First-principles data

1. LuNi₂Si₂ in I4/mmm, +1% uniaxial strain along [100]: HSE03+SOC electronic DOS in a window of about ±0.2 eV centered on the Fermi energy 0.425 states/eV per atom, strain energy Es 0.778 meV per atom, tension-positive uniaxial stress 1.870 GPa
2. V₃Pt in Pm-3m: LDA electronic DOS in a window of about ±0.2 eV centered on the Fermi energy 1.480 states/eV per atom, average Fermi velocity 2.925 10⁵ m/s
3. Ca₃ZnO in Pm-3m: LDA electronic DOS in a window of about ±0.2 eV centered on the Fermi energy 0.725 states/eV per atom
4. Y2ScIn2 in P4/mbm, (101) surface, 7.6 Å film: TASK electronic DOS in a window of about ±0.2 eV centered on the Fermi energy 0.651 states/eV per atom
5. Zr2Ru3PdSi3 in Amm2: r2SCAN electronic DOS in a window of about ±0.2 eV centered on the Fermi energy 0.633 states/eV per atom
6. ordered W₀.₅Mo₀.₅O₃ in P4/mmm, at 2.5 GPa: PBEsol electronic DOS in a window of about ±0.2 eV centered on the Fermi energy 0.180 states/eV per atom
7. Fe5SbAs3 in Imm2, +6.75% shear strain between [001] and [100]: PBEsol electronic DOS in a window of about ±0.2 eV centered on the Fermi energy 0.812 states/eV per atom, spin polarization near the Fermi level -23.15 %, max. atomic spin moment ms 1.919 μ_B, strain energy Es 14.34 meV per atom, shear stress σs 4.990 GPa
8. La6LuScO2 in Fm-3m, +1% biaxial strain in the (001) plane, other dimensions held: r2SCAN+D3(BJ) electronic DOS in a window of about ±0.2 eV centered on the Fermi energy 0.831 states/eV per atom, strain energy Es 2.118 meV per atom, average in-plane stress (σxx + σyy)/2 (tensile > 0) 1.276 GPa